Simulation summary

Calculations on monoclinic Al3InP2Sb2 (Cm) (under biaxial strain of -2% in the (001) plane) with RS-DDH yield a computed band gap of 1.32 eV.
With hybrid DFT (HSE06), we obtain for rhombohedral Gd7O12 (R-3) a computed band gap of 0.00 eV.
Calculations on monoclinic Ca3CmTi4O12 (Pm) with hybrid DFT (HSE06) yield a computed band gap of 0.00 eV.
With hybrid DFT (HSE06), we obtain for trigonal CdAgAcSb2 (P3m1) a computed band gap of 0.65 eV.